First-principles data

DFT-r2SCAN run on Ca5Y (P2/m, No. 10) finished: magnetic moment = 0.00 μB/formula unit
DFT (LDA) run on tetragonal monostrontium ruthenate (I4/mcm, No. 140) finished: magnetic moment = 1.26 μB/formula unit
r2SCAN+rVV10 run on Y2ZnSe4 (Fd-3m, No. 227) finished: magnetic moment = 0.00 μB/formula unit
DFT (LDA) run on RhCo3Ni2 (Amm2) finished: magnetic moment = 6.88 μB/formula unit
DFT-r2SCAN run on Sr2PdAs (Fm-3m, No. 225) finished: magnetic moment = 0.00 μB/formula unit
DFT-r2SCAN run on TlFe2Cl6 (C2/c, No. 15) finished: magnetic moment = 0.00 μB/formula unit
optB88-vdW run on MnRuZn4 (Immm) (remark: not the ground state) finished: magnetic moment = 3.70 μB/formula unit
DFT-PBE run on Sc3Ni3AsP2 (P-62m) finished: magnetic moment = 0.00 μB/formula unit
HSE06+D3 run on gupeiite (triiron silicide) (remark: in its own antiferromagnetic order) finished: magnetic moment = 0.00 μB/formula unit
DFT-r2SCAN run on Ac2InTe (Fm-3m, No. 225) finished: magnetic moment = 0.00 μB/formula unit
DFT-r2SCAN run on EuInGe2O7 (C2, No. 5) finished: magnetic moment = 6.00 μB/formula unit
DFT-r2SCAN run on BaCoAsO6 (P312, No. 149) (remark: another spin order may be lower) finished: magnetic moment = 2.00 μB/formula unit
DFT-PBEsol run on KFeCl4 (P21/c) (remark: other calculations of this phase find no net moment) finished: magnetic moment = 5.00 μB/formula unit
DFT-PBE run on TaZr2TiO8 (C2/m, No. 12) (remark: another spin order may be lower) finished: magnetic moment = 0.97 μB/formula unit
PBEsol+SOC run on NaMnSb (P4/nmm) (remark: not the ground state) finished: magnetic moment = 4.09 μB/formula unit
DFT-r2SCAN run on MnGe (P63/mmc) finished: magnetic moment = 3.1 μB/formula unit